First-principles data

With SCAN, we obtain for SnSi5C2Ge4 (#8) a cell volume of 435.7 Å³, a number of formula units Z of 2 and a volume per atom of 18.15 Å³.
Calculations on β-TiAl2O5 (#63) with SevenNet-0 (machine-learned potential) yield a cell volume (32 atoms) of 334.9 Å³.